DFT results

Crystal, Space group, Theory, Remark, Total spin moment per formula unit [μB]
AcRh2Si2, I4/mmm, DFT-r2SCAN, -, 0.00
rosiaite-type NiSb₂O₆, -, DFT (LDA), other calculations of this phase find no net moment, 2.00
VAg₆F₁₂, R3̄, DFT-r2SCAN, the magnetic order is undecided, 1.00
MgNa₆Cl₈, Fm3̄m, r2SCAN+rVV10, -, 0.00
Mn₇Ca₆NaTe₁₄, P3̄, DFT-r2SCAN, -, 24.00
Cu₂CdMgO₄, R3m, WC, "doubtful: the run may have ended in a false, metastable or unconverged electronic or spin state", 0.00
PbAl₇Ga₇ZnAs₁₆, C2, DFT-HSE06, -, 0.00
MoEuBa₂O₆, Fm3̄m, DFT-r2SCAN, -, 7.0
Ga₁₅La₈TlO₃₆, Pm, r2SCANh, -, 0.00
FeRbOF₂, Ima2, r2SCAN+U, -, 0.00
CuLaSrSe₃, Pnma, r2SCAN+rVV10, -, 0.00
MnZnF₅, P2₁/c, r2SCAN+U, -, 0.00
KNa2Zn3Sb3, P-62m, HSEsol, -, 0.00
3R-CuLaO₂, -, DFT-r2SCAN, -, 0.00
Mg2SbI, I-42d, r2SCAN+rVV10, -, 0.00
GaTa₃₂Se₇, P4mm, r2SCAN+rVV10, -, 0.00
Tm₄Se₃S₃, I2₁3, DFT-r2SCAN, 4f moments left out, 0.00
Ta₂BaO₆, P4/mmm, DFT-r2SCAN, -, 0.00
Cu₂AgBaF₈, I4̄, DFT-r2SCAN, -, 1.00
Zn2TaN3, Imm2, DFT-HSE06, -, 0.00
NiRh₂Sb, I4/mmm, DFT (LDA), -, 0.00
CoMoW, P3m1, optB88-vdW+SOC, another spin order may be lower, 0.96
Pt₁₄CrNb, P1̄, DFT-PBEsol, another spin order may be lower, 1.79
V₃La₂K₂O₁₀, I4/mmm, DFT-r2SCAN, another spin order may be lower, 2.99
NiCo₂V, R3̄m, WC, -, 0.58
AlCo₃Hf₂, Cmmm, DFT-PBEsol, another spin order may be lower, 1.62
SnCoIn₂, P6₃/mmc, MS-PBEl, another spin order may be lower, 1.05
Rh₃Nb₂Mn, P4/mmm, DFT-PBEsol, not the ground state, 3.72
Ga₂Mg₂SeS₄, P3̄m1, HSE06+D3, -, 0.00
Al₂LuLaO₆, Pmc2₁, DFT-r2SCAN, -, 0.00
cubic Heusler GaMnNi₂, -, DFT-r2SCAN, -, 4.77
Al₂MnNiO₆, R3̄, r2SCAN+U, the magnetic order is undecided, 0.00